Computed values

Crystal  Symmetry  Method  Remark  Net moment per formula unit [μB]
γ′-Fe4C  -  GGA-PBE  -  8.06
Sc2BaO4  P2_1/m  GGA-PBE  -  0.00
ULi5O5  C2/m  r²SCAN+U  -  0.00
Sc4AlN5  I4/m  r²SCAN  -  0.00
Nd2O3  P-3m1  r²SCAN  other calculations of this phase find no net moment  6.0
In2TeSe2  I41md  r²SCAN+rVV10  -  0.00
La2SiO5  P2_1/c  HSE  -  0.00
Ti3ZrN  Pm-3m  r²SCAN  -  0.00
HfMgSb  I4/mmm  r²SCAN  -  0.00
Zn2AuNa  Fm-3m  r²SCAN  -  0.00
Pd2NiV  I4/mmm  r²SCAN  -  0.00
K2SiP2  Ibam  LAK  -  0.00
V2Ti3Ge3  P6_3/mcm  r²SCAN  -  0.00
V2CoMnO6  R3  PBE+U  another spin order may be lower  10.0
KPt2B2  I4/mmm  r²SCAN  -  0.00
VNbO4F2  P-1  r²SCAN+rVV10  -  0.00
CrFe3Sr4O8  P4/mmm  r²SCAN  -  0.00
CoFe2Rh6Ti3  C2/m  r²SCAN  another spin order may be lower  10.14
HfScYSe5  P3m1  r²SCAN+rVV10  -  0.00
CaKP  F-43m  r²SCAN  -  0.00
NH4AlGeO4  I-4  r²SCAN  -  0.00
Cu3YBa2O7  Pmmm  r²SCAN  -  0.00
KNbO2  P63/mmc  r²SCAN+rVV10  -  0.00
Co2Ni7O10  P-1  r²SCAN+U  -  0.00
SrBaGe3  Cmcm  r²SCAN  -  0.00
SrIF  P4/nmm  HSE06+D3  -  0.00
Mn2PBr  R3m  GGA-PBE  not the ground state  8.98
InZr3N  Imma  GGA-PBEsol  -  0.00
BeB2N2  P3m1  r²SCAN  -  0.00
Cu4Pt3Fe  P-1  r²SCAN  another spin order may be lower  3.40
SnAlMoNb4Ti  Pmm2  r²SCAN  -  0.00
Al2Co3Ru3  P-6m2  r²SCAN  another spin order may be lower  7.38